According to r2SCAN+rVV10, Sr₅Bi₂OS in P4/mmm (remark: has imaginary modes; without LO-TO splitting) has a highest-frequency Γ mode without LO–TO splitting of 327 cm^-1.
According to r2SCAN+rVV10, amorphous Si₄₀N₄₀O₂₀ (at.%) (remark: a learned potential made the glass) has an average N Born effective charge Z* of -2.27 e, an average O Born effective charge Z* of -1.94 e and an average Si Born effective charge Z* of 3.25 e.
At the DFT (r2SCAN) level, Ca₃Ga₄Ge₂ (201) in C2/m (terminated by half a layer of Ca over Ga) shows a workfunction of 3.2 eV.
At the DFT (r2SCAN) level, Pt₉In₂Bi in P4/mmm shows a shear modulus of 59.3 GPa, a Young's modulus of 162 GPa, a Poisson's ratio (μ) of 0.37, a density of 18.3 g/cm^3, a K of 207 GPa and a universal elastic anisotropy index of 0.17.
According to DFT (r2SCAN), Sr7Ag3 in P63mc has a density of 3.82 g/cm^3 and a cohesive energy (E_coh) of 2.29 eV per atom.
At the DFT (LDA) level, K4CdAs2 in R-3m shows a theoretical minimum direct energy gap of 0.767 eV.
At the DFT (r2SCAN) level, Na₅Al(PO₄)₂F₂ in P3̄ shows a shortest P–O bond length of 1.52 angstrom, a shortest Al–F bond length of 1.83 angstrom, a shortest Na–O bond length of 2.28 angstrom and a shortest Na–F bond length of 2.32 angstrom.
At the r2SCAN+rVV10 level, Cu₂Ga₂Te₃S in C2 shows a K/G of 2.10, a longitudinal wave speed c_L of 4.25 km s⁻¹, a transverse acoustic velocity of 2.29 km s⁻¹, an average sound speed v_avg of 2.56 km s⁻¹, a θ_Debye of 262 K and a minimum lattice thermal conductivity κ_min of 0.58 W/mK.
At the hybrid DFT (HSE06) level, SbNO in I2₁2₁2₁ (-1.5% [001] uniaxial strain) shows a theoretical electronic band gap of 2.6 eV.
At the r2SCAN+U level, AgCuNi₂F₈ in Cmmm shows an energy above the convex hull of 50 meV per atom and a density of 5.06 g/cm^3.
According to HSE06+BSE, ScLiO₂ in P6₃/mmc has an E_B of the lowest-lying direct exciton of 0.612 eV and a n_BSE(589 nm) of 1.967.
At the hybrid DFT (HSE06) level, NaCd₂InS₄ in I4̄2m shows an enthalpy of formation of -0.9 eV per atom.